Simulation summary

Task: estimate the r2SCAN result for Y₃Ir₄Pb₂ (space group I4/mmm, #139).
Answer: unit cell volume (18 atoms) 385.6 Å³

Q: What does PET-MAD-S 1.6 (machine-learned potential) give for Cd₄S₃Se (space group Pmm2, #25)?
A: The unit cell volume is 209.4 Å³ and the number of formula units Z is 1.

Q: What does r2SCAN give for Li₈CrO₆ (space group P6₃cm, #185)?
A: The unit cell volume is 277.5 Å³ and the number of atoms in the cell is 30.

Q: What does PET-MAD-S 1.6 (machine-learned potential) give for Rh₃Al (space group I4/mmm, #139)?
A: The unit cell volume is 109.0 Å³ and the number of atoms in the cell is 8.

Task: estimate the PET-OMat-S (machine-learned potential) result for VSi₄C₅ (space group P3m1, #156).
Answer: unit cell volume 107.3 Å³ and number of formula units Z 1

Task: estimate the PBEsol result for NaLi3HfS4 (space group P-43m).
Answer: unit cell volume (Z = 1) 215.4 Å³

Task: estimate the PET-MAD-S 1.6 (machine-learned potential) result for La3AuGa3Ge2 (space group P-62m).
Answer: unit cell volume (Z = 1) 211.3 Å³

Q: What does LDA give for zinc-blende ZnS (space group F-43m)?
A: The unit cell volume is 152.3 Å³ and the number of formula units Z is 4.

Q: What does r²SCAN+rVV10 give for zinc hexafluorostannate (space group R-3, #148)?
A: The unit cell volume (hexagonal axes) is 303.8 Å³, the number of atoms in the cell is 24 and the volume per atom is 12.66 Å³.

Task: estimate the PW91 result for Co₂GeSi (space group Pmn2₁, #31) (remark: doubtful).
Answer: unit cell volume 100.7 Å³ and number of atoms in the cell 8

Q: What does HSE06 give for SnGe₇C₄ (space group C2, #5)?
A: The unit cell volume (24 atoms) is 376.5 Å³ and the volume per atom is 15.69 Å³.

Q: What does PBEsol give for aluminum arsenide?
A: The unit cell volume (Z = 4) is 183.4 Å³.

Task: estimate the rev-vdW-DF2 result for FeCoSeTe (space group Pmm2, #25).
Answer: unit cell volume (Z = 1) 78.22 Å³ and volume per atom 19.56 Å³

Task: estimate the HSE06 result for SrYIr₄ (space group F-43m, #216).
Answer: unit cell volume 436.7 Å³ and number of atoms in the cell 24

Q: What does r2SCAN give for LaBiMn₂O₆ (space group R32, #155)?
A: The unit cell volume (hexagonal axes, 30 atoms) is 356.4 Å³.

Q: What does r2SCAN give for CoMnTe (space group F-43m, #216)?
A: The unit cell volume is 199.7 Å³ and the number of atoms in the cell is 12.

Task: estimate the r2SCAN result for Pb₄GeSn₃ (space group Cmm2, #35).
Answer: unit cell volume 589.9 Å³, number of formula units Z 2 and volume per atom 36.87 Å³

Q: What does r2SCAN give for Mg3Ti6C2N7 (space group I41/a)?
A: The unit cell volume is 1416 Å³ and the number of atoms in the cell is 144.

Q: What does PBEsol give for In2SeS4 (space group I4/m)?
A: The unit cell volume is 330.6 Å³ and the number of atoms in the cell is 14.

Q: What does PBE0 give for trigonal rubidium hexafluorogermanate?
A: The unit cell volume (9 atoms) is 148.0 Å³.

Task: estimate the HSEsol result for Cs₂CuSbBr₆ (space group Amm2, #38).
Answer: unit cell volume (20 atoms) 679.0 Å³

Q: What does PBE give for MgInAlS₄ (space group I-4, #82)?
A: The unit cell volume (14 atoms) is 338.2 Å³.

Task: estimate the PBE result for Li₂NbSbO₆ (space group R3, #146).
Answer: unit cell volume (hexagonal axes, Z = 3) 357.8 Å³ and volume per atom 11.93 Å³

Task: estimate the r²SCAN+rVV10 result for RbDySnCl6 (space group P312).
Answer: unit cell volume 298.7 Å³ and number of atoms in the cell 9